{"formula": "orthorhombic Co₇Fe", "sg": "#69", "xc": "DFT-PBEsol", "unit cell volume (32 atoms) [Å³]": 335.4, "volume per atom [Å³]": 10.48}
{"formula": "tetragonal YCd₂Si₂", "sg": "#139", "xc": "DFT-r2SCAN", "unit cell volume [Å³]": 206.3, "number of atoms in the cell": 10}
{"formula": "hexagonal Nb₃Ta₄", "sg": "#191", "xc": "DFT-HSE06", "cell volume [Å³]": 128.7, "number of atoms in the cell": 7, "volume per atom [Å³]": 18.38}
{"formula": "AlGaZnO4", "sg": "R3m", "xc": "DFT-r2SCAN", "unit cell volume (hexagonal axes, 21 atoms) [Å³]": 215.7}
{"formula": "Ta3Ir", "sg": "Pm-3n", "xc": "PET-OMAD-S (machine-learned potential)", "unit-cell volume [Å³]": 133.7, "number of atoms in the cell": 8}
{"formula": "Ba2ErCu3", "sg": "P3m1", "xc": "DFT-PBEsol", "unit cell volume [Å³]": 178.5, "number of formula units Z": 1}
{"formula": "monoclinic SrSeS", "sg": "#9", "xc": "DFT (LDA)", "unit-cell volume (12 atoms) [Å³]": 304.4, "volume per atom [Å³]": 25.36}
{"formula": "tetragonal Co₄TiSi₂", "sg": "#136", "xc": "DFT-r2SCAN", "unit cell volume (Z = 2) [Å³]": 168.8}